Ti2W2Rh (I4/mmm) by r²SCAN -> unscreened Drude plasma energy 3.97 eV, smallest principal Drude plasma energy ħω_p 2.42 eV, lowest bulk plasmon energy 14.02 eV, fraction of incident sunlight absorbed by an opaque specimen 38 %, visible light transmission (VLT) through a 10 nm film 15 %, width of the hyperbolic region 0.00 eV
Ti2Zn2In (Cmmm, #65) by r²SCAN -> unscreened Drude plasma energy 2.48 eV, smallest principal Drude plasma energy ħω_p 1.56 eV, lowest bulk plasmon energy 14.58 eV, plasmonic quality factor −ε_1/ε_2 at 633 nm 0.06, fraction of incident sunlight absorbed by an opaque specimen 45 %, visible light transmission (VLT) through a 10 nm film 28 %
SrPdAg3 (P21/m, #11) by r²SCAN -> unscreened Drude plasma energy 4.19 eV, smallest principal Drude plasma energy ħω_p 4.05 eV, plasmonic quality factor −ε_1/ε_2 at 633 nm 1.0, fraction of incident sunlight absorbed by an opaque specimen 35 %, visible light transmission (VLT) through a 10 nm film 44 %, width of the hyperbolic region 0.00 eV
Mg2Zr3Rh3 (P63/mcm, #193) by r²SCAN -> unscreened Drude plasma energy 3.54 eV, smallest principal Drude plasma energy ħω_p 2.99 eV, lowest bulk plasmon energy 10.27 eV, plasmonic quality factor −ε_1/ε_2 at 633 nm 0.03, fraction of incident sunlight absorbed by an opaque specimen 38 %, visible light transmission (VLT) through a 10 nm film 20 %
ScPtAlSi (C2/m, #12) by r²SCAN -> unscreened Drude plasma energy 3.44 eV, smallest principal Drude plasma energy ħω_p 3.13 eV, lowest bulk plasmon energy 17.79 eV, fraction of incident sunlight absorbed by an opaque specimen 47 %, visible light transmission (VLT) through a 10 nm film 23 %, width of the hyperbolic region 0.00 eV
NbVPd (P-1, #2) by r²SCAN -> unscreened Drude plasma energy 4.46 eV, smallest principal Drude plasma energy ħω_p 3.79 eV, lowest bulk plasmon energy 11.08 eV, plasmonic quality factor −ε_1/ε_2 at 633 nm 0.11, fraction of incident sunlight absorbed by an opaque specimen 34 %, visible light transmission (VLT) through a 10 nm film 15 %
Li2AuGa (F-43m, #216) by r²SCAN -> unscreened Drude plasma energy 7.85 eV, lowest bulk plasmon energy 3.34 eV, transparency bandwidth above the plasmon resonance 0.00 eV, plasmonic quality factor −ε_1/ε_2 at 633 nm 4.2, fraction of incident sunlight absorbed by an opaque specimen 15 %, visible light transmission (VLT) through a 10 nm film 55 %
CaCu4Ga (Cmmm) by r²SCAN -> unscreened Drude plasma energy 6.97 eV, smallest principal Drude plasma energy ħω_p 5.50 eV, lowest bulk plasmon energy 12.48 eV, plasmonic quality factor −ε_1/ε_2 at 633 nm 1.7, fraction of incident sunlight absorbed by an opaque specimen 24 %, visible light transmission (VLT) through a 10 nm film 45 %
MoNiGe (Pnma, #62) by r²SCAN -> unscreened Drude plasma energy 2.02 eV, smallest principal Drude plasma energy ħω_p 1.59 eV, lowest bulk plasmon energy 21.41 eV, fraction of incident sunlight absorbed by an opaque specimen 44 %, visible light transmission (VLT) through a 10 nm film 20 %, width of the hyperbolic region 0.00 eV
Sc5Ir4Ag (P4/mmm, #123) by r²SCAN -> unscreened Drude plasma energy 3.68 eV, smallest principal Drude plasma energy ħω_p 3.53 eV, lowest bulk plasmon energy 12.23 eV, plasmonic quality factor −ε_1/ε_2 at 633 nm 0.70, fraction of incident sunlight absorbed by an opaque specimen 39 %, visible light transmission (VLT) through a 10 nm film 41 %
Ba3Pd4Zn4 (I-43m, #217) by r²SCAN -> unscreened Drude plasma energy 3.26 eV, lowest bulk plasmon energy 9.08 eV, fraction of incident sunlight absorbed by an opaque specimen 43 %, visible light transmission (VLT) through a 10 nm film 37 %, average interband contribution to Im(ε) in the 800–2500 nm range 31
BiPdTe (Pmn21, #31) by r²SCAN+rVV10 -> unscreened Drude plasma energy 4.39 eV, smallest principal Drude plasma energy ħω_p 4.12 eV, lowest bulk plasmon energy 16.23 eV, fraction of incident sunlight absorbed by an opaque specimen 41 %, visible light transmission (VLT) through a 10 nm film 19 %, width of the hyperbolic region 0.00 eV
La2AgAl3 (Cm, #8) by r²SCAN -> unscreened Drude plasma energy 2.06 eV, smallest principal Drude plasma energy ħω_p 1.92 eV, lowest bulk plasmon energy 12.33 eV, fraction of incident sunlight absorbed by an opaque specimen 42 %, visible light transmission (VLT) through a 10 nm film 20 %, width of the hyperbolic region 0.00 eV
Ti6Sb2N (P-3m1, #164) by r²SCAN -> unscreened Drude plasma energy 2.47 eV, smallest principal Drude plasma energy ħω_p 2.41 eV, lowest bulk plasmon energy 18.01 eV, plasmonic quality factor −ε_1/ε_2 at 633 nm 0.18, fraction of incident sunlight absorbed by an opaque specimen 44 %, visible light transmission (VLT) through a 10 nm film 30 %
MnPdAu2 (P4/mmm, #123) by r²SCAN -> unscreened Drude plasma energy 5.95 eV, smallest principal Drude plasma energy ħω_p 5.84 eV, plasmonic quality factor −ε_1/ε_2 at 633 nm 0.22, fraction of incident sunlight absorbed by an opaque specimen 39 %, visible light transmission (VLT) through a 10 nm film 28 %, width of the hyperbolic region 0.00 eV
Sc5Nb (Cmmm) by r²SCAN -> unscreened Drude plasma energy 2.38 eV, smallest principal Drude plasma energy ħω_p 2.08 eV, lowest bulk plasmon energy 14.12 eV, plasmonic quality factor −ε_1/ε_2 at 633 nm 0.27, fraction of incident sunlight absorbed by an opaque specimen 41 %, visible light transmission (VLT) through a 10 nm film 30 %
YTaB4 (P6/mmm, #191) by r²SCAN -> unscreened Drude plasma energy 4.63 eV, smallest principal Drude plasma energy ħω_p 3.68 eV, lowest bulk plasmon energy 20.58 eV, fraction of incident sunlight absorbed by an opaque specimen 45 %, visible light transmission (VLT) through a 10 nm film 23 %, width of the hyperbolic region 0.00 eV